Calculated properties

Q: What does r2SCAN with spin–orbit coupling give for lanthanum yttrium oxide (P2_1/m)?
A: The valence-band spin-splitting energy is 0.00 meV, the valence-band spin-splitting strength αv is 0.00 eV Å, the conduction-electron spin splitting is 0.00 meV and the spin-splitting strength α in the conduction band is 0.00 eV Å.

Q: What does r2SCAN with spin–orbit coupling give for Ba3P3O10Cl (Pca21)?
A: The valence-band spin-splitting energy is 0.00 meV and the conduction-electron spin splitting is 0.00 meV.

Q: What does r2SCAN with spin–orbit coupling give for Ga7Se10 (R32)?
A: The valence-band spin-splitting energy is 19 meV, the conduction-electron spin splitting is 0.00 meV and the spin-splitting strength α in the conduction band is 0.10 eV Å.

Q: What does r2SCAN with spin–orbit coupling give for BaSrMgS3 (Pnma)?
A: The valence-band spin-splitting energy is 0.00 meV, the valence-band spin-splitting strength αv is 0.00 eV Å, the conduction-electron spin splitting is 0.00 meV and the spin-splitting strength α in the conduction band is 0.00 eV Å.

Q: What does r2SCAN with spin–orbit coupling give for Ba6Cl2HN3 (P-3m1)?
A: The valence-band spin-splitting energy is 0.00 meV, the valence-band spin-splitting strength αv is 0.00 eV Å, the conduction-electron spin splitting is 0.00 meV and the spin-splitting strength α in the conduction band is 0.00 eV Å.

Q: What does r2SCAN with spin–orbit coupling give for NiRuSn2Ta2 (I-42d)?
A: The valence-band spin-splitting energy is 0.00 meV and the conduction-electron spin splitting is 0.00 meV.

Task: estimate the r2SCAN with spin–orbit coupling result for bixbyite Al2O3 (Ia-3).
Answer: valence-band spin-splitting energy 0.00 meV, valence-band spin-splitting strength αv 0.00 eV Å, conduction-electron spin splitting 0.00 meV and spin-splitting strength α in the conduction band 0.00 eV Å

Q: What does r2SCAN with spin–orbit coupling give for O3SbTl (P-31c)?
A: The valence-band spin-splitting energy is 0.00 meV, the valence-band spin-splitting strength αv is 0.00 eV Å, the conduction-electron spin splitting is 0.00 meV and the spin-splitting strength α in the conduction band is 0.00 eV Å.

Q: What does r2SCAN with spin–orbit coupling give for BaBr9Cs3Ge2 (P-3m1)?
A: The valence-band spin-splitting energy is 0.00 meV, the valence-band spin-splitting strength αv is 0.00 eV Å, the spin-orbit split-off energy of the conduction band is 0.16 eV, the conduction-electron spin splitting is 0.00 meV and the spin-splitting strength α in the conduction band is 0.00 eV Å.

Q: What does r2SCAN with spin–orbit coupling give for STe (P2_12_12_1)?
A: The valence-band spin-splitting energy is 22 meV, the valence-band spin-splitting strength αv is 0.32 eV Å and the conduction-electron spin splitting is 26 meV.

Task: estimate the r2SCAN with spin–orbit coupling result for AgSSeY (Cmm2).
Answer: valence-band spin-splitting energy 0.00 meV, valence-band spin-splitting strength αv 0.07 eV Å, conduction-electron spin splitting 0.00 meV and spin-splitting strength α in the conduction band 0.07 eV Å

Task: estimate the r2SCAN with spin–orbit coupling result for barium orthoarsenate (R-3m).
Answer: valence-band spin-splitting energy 0.00 meV, valence-band spin-splitting strength αv 0.00 eV Å, conduction-electron spin splitting 0.00 meV and spin-splitting strength α in the conduction band 0.00 eV Å

Q: What does r2SCAN with spin–orbit coupling give for F13KSb4 (I4/m)?
A: The valence-band spin-splitting energy is 0.00 meV, the valence-band spin-splitting strength αv is 0.00 eV Å, the conduction-electron spin splitting is 0.00 meV and the spin-splitting strength α in the conduction band is 0.00 eV Å.

Q: What does r2SCAN with spin–orbit coupling give for Bi5NbO15TiW (C2)?
A: The valence-band spin-splitting energy is 4 meV, the conduction-electron spin splitting is 170 meV and the spin-splitting strength α in the conduction band is 0.66 eV Å.

Task: estimate the r2SCAN with spin–orbit coupling result for Rb2Si2O5 (C2/c).
Answer: valence-band spin-splitting energy 0.00 meV, valence-band spin-splitting strength αv 0.00 eV Å, conduction-electron spin splitting 0.00 meV and spin-splitting strength α in the conduction band 0.00 eV Å

Q: What does r2SCAN with spin–orbit coupling give for C13H22O3 (P2_1)?
A: The valence-band spin-splitting energy is 0.00 meV and the conduction-electron spin splitting is 0.00 meV.